{"compound": "L12 LiAl3", "method": "DFT-PBEsol", "unit cell volume (Z = 1) [Å³]": 64.06}